## MgAgAs-type PbAuY
DFT (r2SCAN) results
magnetic moment: 0.00 μB/formula unit

## CrInZn4O7 in No. 194
DFT (r2SCAN) results
remark: another spin order may be lower
total magnetic moment per formula unit: 3.00 μB

## Bi5AgTe2 in No. 164
r2SCAN+rVV10 results
total spin moment: 0.00 μB/formula unit

## Rb2AgPtBr6 in P-1
HSEsol results
magnetic moment: 0.00 μB/formula unit

## AlBe4Ni in No. 160
DFT (r2SCAN) results
total magnetic moment per formula unit: 0.00 μB

## BiPdBa2S in No. 194
DFT (r2SCAN) results
net magnetic moment: 0.00 μB/formula unit

## WBiCaNaO6 in No. 33
DFT (r2SCAN) results
magnetic moment: 0.00 μB per formula unit

## Ta2Hf3 in No. 166
DFT (r2SCAN) results
total magnetic moment per formula unit: 0.00 μB